With PET-MAD-S 1.6 (machine-learned potential), we obtain for tetragonal Pb$_{4}$GeS$_{5}$ in I4 (remark: without LO-TO splitting) an ω$_{max}$(Γ) of 248 cm⁻¹.
With r²SCAN+U, we obtain for orthorhombic MnFe(PO$_{4}$)$_{2}$ in Pmc2$_{1}$ (remark: without LO-TO splitting) an ω$_{max}$(Γ) of 1209 cm⁻¹.
With Stillinger-Weber (force field), we obtain for rhombohedral Zn$_{4}$Hg$_{3}$Se$_{3}$Te$_{4}$ in R3m (remark: without LO-TO splitting) an ω$_{max}$(Γ) of 312 cm⁻¹.
Calculations on C6H12Cl2GeSe2 in Cmc21 with r²SCAN+rVV10 (remark: without LO-TO splitting) yield an ω$_{max}$(Γ) of 3107 cm⁻¹.